formula & symmetry & method & result \\
\hline
cubic ScAlF6 & No. 225 & r²SCAN+D3(BJ) & lowest zone-centre optic mode frequency (negative when imaginary) -44.80 1/cm; mean electronic dielectric constant ε∞ 1.999; zero-frequency electronic refractive index (directional average) 1.414; birefringence n∥ − n⊥ relative to the optic axis 0.000 \\
trigonal Hf3NbCN3 & No. 156 & PET-OMat-S (machine-learned potential) & lowest zone-centre optic mode frequency (negative when imaginary) 79.73 1/cm \\